Calculated properties

1. PuLiRb2Br6 (space group P2_1/c): r2SCAN+rVV10 volume 33 Å³/atom
2. Al2FeMgLa (space group P4/mmm): r2SCAN meta-GGA La 5d projected DOS at the Fermi level (states/eV per La atom) 0.59, La 4f projected DOS at the Fermi level (states/eV per La atom) 0.076, Fe 3d projected DOS at the Fermi level (states/eV per Fe atom) 0.45, Al 3p projected DOS at the Fermi level (states/eV per Al atom) 0.11
3. FeCaOSe (space group Cmc2_1): r2SCAN meta-GGA hull distance 45 meV atom⁻¹, E_coh 4.86 eV atom⁻¹, theoretical density 4.22 g/cm3
4. Ag2TeI6 (space group R-3): HSE06+D3 theoretical density 5.548 g/cm3, ⟨d_NN⟩ 2.950 Å, length of lattice vector a 7.444 Å, lattice constant c 20.67 Å, average distance from the Ag site to its 3 nearest neighbors 2.985 Å